{"compound": "ZnS", "space_group": "P3m1", "system": "Zn on S's site, site 1b at 1/3 2/3 0.84, in the growth that favours it most", "method": "r2SCAN with HSE06 band edges", "formation energy for EF in the middle of the band gap [eV]": 2.83}